First-principles data

We ran r2SCAN+D4 on yttrium oxide bromide (YOBr) [C2/m, #12] and found that its cell volume (24 atoms) is 555.1 Å³.
When TiSiC2 [P6_3mc, #186] is calculated with PET-MAD-S 1.6+D3(BJ) (machine-learned potential), the volume of the unit cell (Z = 2) is 92.44 Å³ and the volume per atom is 11.56 Å³.
When Ti4NbCo5 [P4/mmm, #123] is calculated with r²SCAN, the unit-cell volume is 136.0 Å³ and the number of formula units Z is 1.
When ZrPtGa [P6_3/mmc, #194] is calculated with r2SCAN+SOC, the volume of the unit cell is 102.9 Å³, the number of formula units Z is 2 and the volume per atom is 17.15 Å³.